Computed values

At the r2SCAN+rVV10 level, amorphous BCN:H (48 at.% B, 8 at.% C, 39 at.% N and 5 at.% H, ρ = 3.013 g/cm³) (remark: a learned potential made the glass; the glass is under strong stress; this method failed its lab check; its conductivities tend to be low) shows an Allen-Feldman thermal conductivity at 300 K of 2.11 W/(m K) and a thermal diffusivity a (T = 300 K) of 0.880 mm²/s.
According to r2SCAN+rVV10, amorphous Al–Mg–O–N (41.7 at.% Al, 4.6 at.% Mg, 26.9 at.% O and 26.9 at.% N) (remark: a learned potential made the glass; this method failed its lab check; its conductivities tend to be low) has an Allen-Feldman thermal conductivity at 300 K of 1.50 W/(m K) and a thermal diffusivity a (T = 300 K) of 0.637 mm²/s.
According to r2SCAN+rVV10, amorphous GeSe (atomic ratio Ge:Se = 28:72) (remark: a learned potential made the glass; this method failed its lab check; its conductivities tend to be low) has an Allen-Feldman thermal conductivity at 300 K of 0.147 W/(m K) and a thermal diffusivity a (T = 300 K) of 0.115 mm²/s.
At the r2SCAN+rVV10 level, amorphous Al75Hf10Zr10La5 oxide (remark: a learned potential made the glass; this method failed its lab check; its conductivities tend to be low) shows an Allen-Feldman thermal conductivity at 300 K of 1.09 W/(m K) and a thermal diffusivity a (T = 300 K) of 0.451 mm²/s.
At the r2SCAN+rVV10 level, amorphous Ti22.4La13.1O64.5 (remark: a learned potential made the glass; this method failed its lab check; its conductivities tend to be low) shows an Allen-Feldman thermal conductivity at 300 K of 0.851 W/(m K) and a thermal diffusivity a (T = 300 K) of 0.354 mm²/s.
According to r2SCAN+rVV10, amorphous GeSe (atomic ratio Ge:Se = 37:63) (remark: a learned potential made the glass; this method failed its lab check; its conductivities tend to be low) has an Allen-Feldman thermal conductivity at 300 K of 0.167 W/(m K) and a thermal diffusivity a (T = 300 K) of 0.126 mm²/s.
At the r2SCAN+rVV10 level, amorphous Ta75La25 oxide (remark: a learned potential made the glass; this method failed its lab check; its conductivities tend to be low) shows an Allen-Feldman thermal conductivity at 300 K of 0.689 W/(m K) and a thermal diffusivity a (T = 300 K) of 0.307 mm²/s.
At the r2SCAN+rVV10 level, amorphous Zn29.3Ge10.9Ga3.5O56.3 (remark: a learned potential made the glass; this method failed its lab check; its conductivities tend to be low) shows an Allen-Feldman thermal conductivity at 300 K of 0.703 W/(m K) and a thermal diffusivity a (T = 300 K) of 0.279 mm²/s.